Computed values

- CsTh2I5 in Pbcm: r²SCAN+rVV10 density 6.32 g/cm³, cohesive energy 3.92 eV/atom
- Al$_4$Ga$_3$ZnLa$_2$ in P$\bar{4}$m2, no. 115: r2SCAN reflectance (450 nm) 59 %, reflectance (550 nm) 59 %, reflectance (633 nm) 60 %, reflectance (650 nm) 61 %
- V$_5$KSe$_8$ in Cm, no. 8: r2SCAN formation energy -1.07 eV per atom
- ScNaSe$_2$ in R$\bar{3}$m, no. 166, (10$\bar{1}$4)-oriented surface: r2SCAN surface energy 0.40 J/m²
- LaFe4Sn6 in I-42m: r2SCAN resistivity times mean free path along worst axis 28.0 ×10⁻¹⁶ Ω m², spin polarisation of current 57 %
- PdNiGe in P4/nmm, +1% uniaxial strain along [110]: HSE06 lowest optical phonon at the zone centre (negative if imaginary) 103.0 cm⁻¹
- Nd2Ir7 in R-3m: r2SCAN states at the Fermi level per eV per atom of its element (Nd 5d) 0.28, states at the Fermi level per eV per atom of its element (Ir 5d) 0.92
- Pb$_2$RaP$_2$ in R$\bar{3}$m, no. 166: r²SCAN+rVV10 shear modulus 23.4 GPa, Young's modulus 58.1 GPa, Poisson ratio 0.24, density 7.55 g/cm³, hydrostatic bulk modulus 35.9 GPa, universal anisotropy index 1.7
- Cu$_2$Pd$_9$Rh in P4/mmm, no. 123: r2SCAN nearest neighbours (Pd–Cu) 2.71 Å, nearest neighbours (Pd–Pd) 2.72 Å, nearest neighbours (Rh–Pd) 2.73 Å
- Al$_2$ScB$_{28}$ in P1, no. 1: r2SCAN bulk over shear modulus 0.98, longitudinal sound speed 12.9 km/s, transverse sound speed 8.50 km/s, mean sound speed 9.31 km/s, Debye temperature 1393 K, minimum lattice thermal conductivity 4.2 W/(m K)
- Pd$_{12}$Pt$_3$Fe in P4/mmm, no. 123, at 2.5 GPa: PBEsol density of states within about 0.4 eV of the Fermi level 1.402 states/eV per atom, spin polarisation near the Fermi level -7.76 %, largest spin moment on one atom 3.251 μB
- C4H3O2N2I in P21: r²SCAN+rVV10 energy above hull 164 meV/atom, cohesive energy 4.92 eV/atom, density 2.66 g/cm³, formation energy with spin-orbit coupling -0.373 eV/atom